Compound & Space group & Functional & Result \\
\hline
Cu$_2$CdSiTeSe$_3$ & No. 8 & r²SCAN+rVV10 & volume of the conventional unit cell 374.2 Å³; number of formula units Z 2 \\
Bi2RuAlO6 & P4/mmm & PBE & unit-cell volume 117.9 Å³; number of formula units Z 1; volume per atom 11.79 Å³ \\
BaZrSiO$_5$ & No. 15 & vdW-DF & conventional cell volume (32 atoms) 481.1 Å³ \\
NiBi$_2$ & No. 205 & r2SCAN & conventional cell volume 279.4 Å³; number of atoms in the cell 12 \\
MgSbTe2Br & C2/m & r2SCAN & cell volume 643.6 Å³; number of atoms in the cell 20 \\
TaV$_2$Ir$_3$Rh$_3$Co$_3$ & No. 2 & r2SCAN & unit cell volume (12 atoms) 156.5 Å³; volume per atom 13.04 Å³ \\
cubic Laves phase NdIr$_2$ & - & r²SCAN-L & cell volume V 455.0 Å³; number of formula units Z 8 \\
Ta$_4$W$_2$Mo$_3$ & No. 164 & r²SCAN+SOC & unit cell volume (9 atoms) 149.4 Å³; volume per atom 16.60 Å³ \\
Sc$_2$InAl$_3$Mg$_3$O$_{12}$ & No. 8 & SevenNet-0 (machine-learned potential) & unit cell volume (Z = 2) 472.4 Å³ \\
Sc$_6$SnB$_2$Sb & No. 123 & PBEsol & conventional cell volume (10 atoms) 193.4 Å³ \\
LaAuGe & No. 187 & HISS+SOC & volume of the conventional unit cell 71.80 Å³; number of atoms in the cell 3; volume per atom 23.93 Å³ \\
post-perovskite MgGeO$_3$ & No. 63 & MACE-MPA-0 (machine-learned potential) & unit cell volume 188.4 Å³; number of formula units Z 4; volume per atom 9.419 Å³ \\
LaRu2As2 & I4/mmm & PET-OMAD-S (machine-learned potential) & unit cell volume (Z = 2) 183.1 Å³ \\
ZrTi$_5$Sn$_2$ & No. 25 & BEEF-vdW & volume of the conventional unit cell 151.3 Å³; number of atoms in the cell 8 \\
MoNi & No. 166 & PBEsol & unit-cell volume (hexagonal axes) 78.18 Å³; number of atoms in the cell 6; volume per atom 13.03 Å³ \\
La2PtNiN & P4/mmm & HSE06 & unit cell volume 98.19 Å³; number of formula units Z 1 \\
VNbN2 & P-6m2 & PET-OMat-S (machine-learned potential) & unit-cell volume 39.63 Å³; number of formula units Z 1 \\
MoCo$_2$Rh & No. 38 & r2SCAN & conventional cell volume (16 atoms) 201.3 Å³ \\
CoCu$_2$ & No. 164 & PET-OMat-S (machine-learned potential) & volume of the conventional unit cell 34.39 Å³; number of atoms in the cell 3 \\
SnMoO$_4$ & No. 109 & r2SCAN & cell volume V (Z = 4) 283.0 Å³ \\
ScIn$_4$N$_5$ & No. 87 & r2SCAN & volume of the unit cell 249.2 Å³; number of formula units Z 2 \\
MgPb4S3Se2 & I4/mmm & r2SCAN & unit cell volume 532.5 Å³; number of atoms in the cell 20 \\
Fe2Sn & R-3m & r2SCAN & conventional cell volume (hexagonal axes, Z = 18) 838.1 Å³; volume per atom 15.52 Å³ \\
ZnBe2Se3 & C2 & r²SCAN+rVV10 & cell volume V (36 atoms) 673.2 Å³ \\